Computed values

crystal	space group	functional	result
C11H11BrO2S	P-1, no. 2	r²SCAN+rVV10	electron mass (at 13° from c) 2.1 m_e; electron mass (at 15° from the normal to the ac plane) 3.7 m_e; electron mass (at 24° from a) 13 m_e
Ba2AlH7 (barium aluminum hydride)	C2/c, no. 15	r2SCAN	electron mass (at 11° from [101]) 0.83 m_e; electron mass (at 19° from [10−1]) 2.0 m_e; electron mass (along b) 2.9 m_e
C12H8Cu2N4S3	P2/c, no. 13	r²SCAN+rVV10	electron mass (at 2° from a) 2.8 m_e; electron mass (at 2° from the normal to the ab plane) 11 m_e; electron mass (along b) 20 m_e
zinc antimonate	P4_2/mnm, no. 136	r2SCAN	electron mass (in the ab plane) 0.27 m_e; electron mass (along c) 0.23 m_e